- vacancy-ordered double perovskite PdCs<sub>2</sub>Br<sub>6</sub> in Fm-3m, #225: r2SCAN total spin moment per formula unit 0.00 μB
- Co<sub>2</sub>Y<sub>5</sub>Te<sub>2</sub> in Cmcm, #63: r2SCAN+rVV10 net magnetic moment per f.u. 0.20 μB
- BaCoF4 in Cmc21: RPBE (remark: in its own antiferromagnetic order) net moment per formula unit 0.00 μB
- RuCaO<sub>4</sub> in I4<sub>1</sub>/a, #88: r2SCANh total magnetic moment per formula unit 0.00 μB
- Hf3Fe2Ni in P4/mmm: r2SCAN net magnetic moment 1.43 μB per formula unit
- CrMgF<sub>6</sub> in R-3, #148: PBE total spin moment 2.0 μB/formula unit
- InVLu in Fmm2, #42: r2SCAN net magnetic moment 0.00 μB/formula unit
- MoCu<sub>2</sub>Cl<sub>6</sub> in R-3, #148: HSE06 (remark: another spin order may be lower) total magnetic moment 2.00 μB/formula unit
- Ba2Ag in C2/m: r2SCAN net magnetic moment per f.u. 0.16 μB
- Eu<sub>6</sub>Na<sub>16</sub>C in Im-3m, #229: PBE+U (remark: another spin order may be lower) net moment per formula unit 44.60 μB
- YHf4N4 in I4/m: r2SCAN magnetic moment per formula unit 0.00 μB
- Mn<sub>2</sub>Bi<sub>2</sub>K<sub>2</sub>O<sub>7</sub> in P-3m1, #164: r2SCAN (remark: another spin order may be lower) magnetic moment 8.00 μB/formula unit